DFT results

AgCu2CoF8 [C2] by r2SCAN+U+rVV10 → net magnetic moment 0.00 μB per formula unit
PuYO4 [P4/mmm, #123] by r2SCAN (remark: the magnetic order is undecided) → net magnetic moment 3.0 μB per formula unit
LiOH [P4122, #91] by optB86b-vdW → net moment 0.00 μB/formula unit
CrO(OH) [Cmc21] by r2SCAN+rVV10 → total magnetic moment 0.00 μB/formula unit